Simulation summary

compound	symmetry	system	theory	remark	formation energy with the Fermi level at midgap [eV]
hafnium disulfide	Fd3̄m, No. 227	Liᵢ center, under the most favorable growth conditions for the defect	r²SCAN with HSE06 band edges	Its formation energy is below zero at every Fermi level, so either the crystal takes up this defect in bulk, or a competing phase that would limit it isn't listed	-1.17
rubidium yttrium scandium telluride Rb₂YScTe₄	P2/m, No. 10	V(Y) center, under the most favorable growth conditions for the defect	r²SCAN+rVV10 with HSE06 band edges	further charges may be stable	1.87
SrSeO3	P21/m	N on O's site, site 2e at 0.83 0.25 0.89, in the growth that favours it most	r²SCAN with HSE06 band edges	-	3.33
Cu₂HgSiSe₃S	Cm, No. 8	Mg(Cu) center, under the most favorable growth conditions for the defect	r²SCAN with HSE06 band edges	-	0.54
Mg2ZnTe3	Cc	Zn vacancy, in the growth that favours it most	r²SCAN+rVV10 with HSE06 band edges	-	1.04
Mo2O4(P2O7)	Pnma	F on O's site, site 4c at 0.05 0.25 0.08, in the growth that favours it most	r²SCAN with HSE06 band edges	-	-0.19
LiSi2N3	Cmc21	Fe on Li's site, in the growth that favours it most	r²SCAN with HSE06 band edges	-	1.76
ordered Ga₀.₈Al₀.₂Sb	R3m, No. 160	Sbᵢ center, under the most favorable growth conditions for the defect	r²SCAN+rVV10 with HSE06 band edges	-	3.16
ordered Mg₀.₅Zn₀.₅Se	P3m1, No. 156	Hᵢ center, under the most favorable growth conditions for the defect	r²SCAN+rVV10 with HSE06 band edges	-	1.77
Ruddlesden-Popper barium orthostannate	-	Al(Sn) center, under the most favorable growth conditions for the defect	r²SCAN with HSE06 band edges	further charges may be stable	0.40
HoAsO4	I41/amd	interstitial O, in the growth that favours it most	r²SCAN with HSE06 band edges	-	3.28
Sr₂GaSiP	P2₁/m, No. 11	O(P) center, under the most favorable growth conditions for the defect	r²SCAN+rVV10 with HSE06 band edges	further charges may be stable	0.87
wurtzite GaN	P63mc	W on Ga's site, in the growth that favours it most	r²SCAN with HSE06 band edges	further charges may be stable	2.07
In7GaO12	C2/c	Ga vacancy, in the growth that favours it most	r²SCAN with HSE06 band edges	-	6.14
ordered ZnSiAs₀.₅P₁.₅	C2, No. 5	Hᵢ center, under the most favorable growth conditions for the defect	r²SCAN with HSE06 band edges	-	1.74
silicon carbide	P3m1, No. 156	P(Si) center, 1b site at fractional coordinates 1/3, 2/3, 0.6, optimal growth conditions for forming this defect	r²SCAN with HSE06 band edges	-	-0.10
iridium(III) sulfide	Pbcn, No. 60	N(S) center, Wyckoff 4c, x = 0, y = 0.55, z = 0.25, in the chemical potential limit that most favors the defect	r²SCAN with HSE06 band edges	-	2.92
PtS2	R-3m	Pt vacancy, in the growth that favours it most	r²SCAN+rVV10 with HSE06 band edges	-	2.87
SrMg2As2	P-3m1	interstitial H, in the growth that favours it most	r²SCAN+rVV10 with HSE06 band edges	-	1.58
zinc blende ZnO	-	N(O) center, under the most favorable growth conditions for the defect	r²SCAN with HSE06 band edges	further charges may be stable	2.32
AgAsTeO₆	P3̄1c, No. 163	Hᵢ center, in equilibrium with the competing phases the host would decompose into	r²SCAN with HSE06 band edges	further charges may be stable	0.76
thallium lutetium telluride TlLuTe₂	R3̄m, No. 166	F(Te) center, under the most favorable growth conditions for the defect	r²SCAN+rVV10 with HSE06 band edges	-	1.97
YIn3S6	P21/m	Zr on Y's site, in the growth that favours it most	r²SCAN with HSE06 band edges	further charges may be stable	-0.01
Ca5Ge3O11	P-1	interstitial O, in the growth that favours it most	r²SCAN with HSE06 band edges	-	1.64
Rb₂Bi₂(SeO₃)₃F₂	Cm, No. 8	N(O) center, lattice site 2a (0.94 0 0.42), growth environment most favourable for its incorporation	r²SCAN with HSE06 band edges	-	3.21
BiTeO₄	C2, No. 5	V(Bi) center, Wyckoff 4c, x = 0.23, y = 0.51, z = 0.1, in the chemical potential limit that most favors the defect	r²SCAN with HSE06 band edges	further charges may be stable	4.73
strontium copper oxide Sr₄Cu₂O₇	P2₁/c, No. 14	Li(Sr) center, 4e (0.29, 0.22, 0.21), μ_i from equilibrium with the host's decomposition phases	r²SCAN with HSE06 band edges	-	1.86
CdIn2GeAs4	I-42m	As vacancy, in the growth that favours it most	r²SCAN+rVV10 with HSE06 band edges	-	1.98
molybdenum trioxide-II	P2₁/m, No. 11	Liᵢ center, in equilibrium with the competing phases the host would decompose into	r²SCAN+rVV10 with HSE06 band edges	further charges may be stable	-0.05
strontium hafnium oxide Sr₂Hf₃O₈	C2/m, No. 12	Srᵢ center, under the most favorable growth conditions for the defect	r²SCAN with HSE06 band edges	further charges may be stable	0.00
InSbS₃	Pnma, No. 62	Te(Sb) center, under the most favorable growth conditions for the defect	r²SCAN+rVV10 with HSE06 band edges	-	0.39
La₃CuGeSe₇	P6₃, No. 173	V(La) center, under the most favorable growth conditions for the defect	r²SCAN+rVV10 with HSE06 band edges	further charges may be stable	1.35